Calculated properties

With r²SCAN+U, we obtain for K<sub>5</sub>V<sub>10</sub>O<sub>4</sub>F<sub>17</sub> in Cmm2, orthorhombic a volume of the unit cell (72 atoms) of 952.6 Å³.
With GGA-PBEsol, we obtain for ScTi2Sb in Cmcm a cell volume (16 atoms) of 312.1 Å³.
With vdW-DF3-opt1, we obtain for CsIBr2 in R-3m a unit cell volume (hexagonal axes) of 448.7 Å³ and a number of atoms in the cell of 12.
With GGA-PBEsol, we obtain for Zr<sub>2</sub>CN in Pnnm, orthorhombic a unit-cell volume of 98.17 Å³, a number of atoms in the cell of 8 and a volume per atom of 12.27 Å³.
With GGA-PBEsol, we obtain for CaCu<sub>4</sub>P<sub>2</sub> in R-3m, rhombohedral a unit cell volume (hexagonal axes, Z = 3) of 301.3 Å³.
Calculations on TiAlP2 in P-4m2 with GGA-PBE yield a volume of the unit cell (4 atoms) of 86.18 Å³ and a volume per atom of 21.55 Å³.
Calculations on Mo<sub>3</sub>W in Fm-3m, cubic with LDA yield a unit-cell volume of 242.9 Å³ and a number of atoms in the cell of 16.
With SevenNet-0 (machine-learned potential), we obtain for LiSrLaSn3O9 in P3m1 a unit cell volume (Z = 1) of 206.1 Å³.